{"compound": "monolayer InSe on ZrSiS", "method": "r²SCAN+rVV10", "unrelaxed W_sep [J m-2]": 0.290, "height of the monolayer above the substrate surface [Å]": 3.094, "contact work function [eV]": 4.828, "vacuum level (VL) shift due to the added sheet [eV]": -0.052}
{"compound": "Gd2W2O9", "space_group": "P-1", "method": "r2SCAN", "2p orbital population per O atom (occupied states)": 4.8, "occupied O 2p band center relative to the valence band maximum [eV]": -2.38}
{"compound": "LaCuHf2N4", "space_group": "Cmcm", "method": "PBEsol", "compression modulus [GPa]": 209}
{"compound": "Ca2VO4Cl", "space_group": "Pbcm", "system": "V vacancy", "method": "r²SCAN with HSE06 band edges", "remark": "further charges may be stable", "unpaired electron number in the q = -4 state": 1, "unpaired electron number in the q = -5 state": 0.00}
{"compound": "AgCdSb", "space_group": "F-43m", "method": "r²SCAN+rVV10", "volume-normalised absorption cross-section of a small spherical particle in water over 400–700 nm [μm²/μm³]": 9.6, "volume-normalised absorption cross-section of a small spherical particle in water over 700–1350 nm [μm²/μm³]": 4.9}
{"compound": "GaAl3As4", "space_group": "P-43m", "system": "Si on Al's site, in the growth that favours it most", "method": "r²SCAN with HSE06 band edges", "formation energy ΔEf with the Fermi level at the center of the bandgap [eV]": 0.27}
{"compound": "InSe3", "space_group": "P1", "method": "r²SCAN+rVV10", "compression modulus [GPa]": 22}
{"compound": "Nb2TiSnS8", "space_group": "P-1", "method": "optB86b-vdW", "computed bandgap energy [eV]": 0.0}
{"compound": "BaAuZn2", "space_group": "R-3m", "system": "on the lattice of BaPdZn2", "method": "HSE06", "lowest optical-branch frequency at the BZ center (negative for an imaginary mode) [cm^-1]": 25.74}
{"compound": "V2F7", "space_group": "C2/c", "method": "r²SCAN+U", "site magnetic moment (max.) [μ_B]": 1.52, "magnetization [T]": 0.00, "energy gain of the FM state over the most stable alternative spin configuration [meV per magnetic atom]": -2}
{"compound": "Rb2AgBrF8", "space_group": "Immm", "method": "HSE06", "computed bandgap energy [eV]": 2.9}
{"compound": "Mg2HgTe3", "space_group": "Cc", "system": "self-trapped hole (STH)", "method": "r²SCAN+rVV10", "remark": "no self-trapped carrier was found", "self-trapping energy EST [eV]": 0.00}
{"compound": "Ca2BiO2(AsO4)", "space_group": "Cmc21", "system": "holes", "method": "HSE06+SOC", "remark": "The holes are so heavy that they may hop rather than move in bands, which the calculation assumes", "S (600 K, doping 1e+18 cm⁻³) [μV/K]": 788, "S (600 K, doping 1e+19 cm⁻³) [μV/K]": 590, "S (600 K, doping 1e+20 cm⁻³) [μV/K]": 391, "S (600 K, doping 1e+21 cm⁻³) [μV/K]": 190}
{"compound": "La2Mg4PtAu", "space_group": "Amm2", "method": "r2SCAN", "remark": "metallic, and in good metals electrons carry most of the heat", "bulk/shear modulus ratio": 2.12, "longitudinal sound velocity vL [km s⁻¹]": 3.83, "shear sound velocity [km s⁻¹]": 2.06, "average elastic wave velocity vm [km s⁻¹]": 2.30, "Debye temperature TD [K]": 237, "theoretical minimum κL [W/(m K)]": 0.53}
{"compound": "WCo3Ni4", "space_group": "I4/mmm", "method": "PBEsol", "volume per atom [Å3/atom]": 11}
{"compound": "TaFeRuGe", "space_group": "F-43m", "system": "Ru-99 Mossbauer data", "method": "r2SCAN", "isomer shift at Ru nuclei with respect to a metallic Ru absorber [mm/s]": -0.28, "nuclear quadrupole coupling constant of ruthenium [mm/s]": -0.05, "Ru-site Vzz [×10²¹ V/m²]": -0.58, "(Vxx − Vyy)/Vzz at the Ru site": 0.00}